Simulation summary

compound  symmetry  theory  electronic specific-heat coefficient γ [mJ/(mol K²)]
Heusler LiPd2Si  -  PBEsol+DMFT  3.404
PtV2Si2  P4/mbm  PBEsol+DMFT  11.200